Within optB86b-vdW, tetragonal ordered MgHf0.5Zr1.5In3 (I4mm, tetragonal) (remark: doubtful: it includes the strain energy of another functional's geometry) is found to have a MgHf2In3–MgZr2In3 mixing energy (P4/mmm endmembers as reference) of -0.060 meV per atom.